First-principles data

Compound	Symmetry	Method	Result
CuInSnSe<sub>4</sub>	I-4, tetragonal	r2SCAN+rVV10	unit cell volume 368.8 Å³; number of formula units Z 2
CdPd<sub>5</sub>Zn<sub>2</sub>	I4/mmm, tetragonal	MACE-MPA-0 (machine-learned potential)	unit cell volume (16 atoms) 250.5 Å³